HZO (space group Pc), Y–Ti complex (YHf–TiHf), atomically ordered alloy by HSE (remark: the host may rearrange around Ti_Hf–Y_Hf(+1)) => (+/0) donor level above the valence band 0.60 eV, (+/0) donor level below the conduction band 4.99 eV
wolframite indium tantalate (space group P2/c), Cr replacing Ta (CrTa) by HSE => (+/0) donor level above the valence band 1.33 eV, (+/0) donor level below the conduction band 3.97 eV, (0/-) acceptor level above the valence band 1.75 eV, (0/-) acceptor level below the conduction band 3.55 eV, (-/2-) double acceptor level above the valence band 2.78 eV, (-/2-) double acceptor level below the conduction band 2.52 eV
indium monoxide (space group I4/mmm), vacancy on the O sublattice (VO) by r²SCAN with HSE06 band edges (remark: further charges may be stable) => (2+/0) transition level above the valence band 1.36 eV, (2+/0) transition level below the conduction band 0.27 eV
Ba3W2O9 (space group R-3c), C on O's site, site 36f at -0.0 0.16 0.09 by DD-RSH-CAM (remark: further charges may be stable) => (+/2-) transition level above the valence band 4.25 eV, (+/2-) transition level below the conduction band 2.21 eV
indium tungsten oxide (In$_{6}$WO$_{12}$) (space group R-3), Nb replacing W (NbW) by r²SCAN with HSE06 band edges => (+/-) transition level above the valence band 1.10 eV, (+/-) transition level below the conduction band 2.59 eV
trigonal LN, La replacing Li (LaLi) by r²SCAN with HSE06 band edges (remark: further charges may be stable) => (3+/2+) triple donor level above the valence band 0.74 eV, (3+/2+) triple donor level below the conduction band 4.29 eV
rutile magnesium fluoride (space group P4$_{2}$/mnm), interstitial Cu atom (Cu$_\text{i}$) by r²SCAN with HSE06 band edges => (3+/2+) triple donor level above the valence band 0.13 eV, (3+/2+) triple donor level below the conduction band 9.34 eV, (2+/+) double donor level above the valence band 3.37 eV, (2+/+) double donor level below the conduction band 6.10 eV, (+/0) donor level above the valence band 7.70 eV, (+/0) donor level below the conduction band 1.77 eV
YBaKSi$_{2}$O$_{7}$ (space group P2$_{1}$/c), vacancy on the Ba sublattice (VBa) by HSE (remark: further charges may be stable) => (+/0) donor level above the valence band 0.23 eV, (+/0) donor level below the conduction band 6.25 eV, (0/2-) transition level above the valence band 0.98 eV, (0/2-) transition level below the conduction band 5.50 eV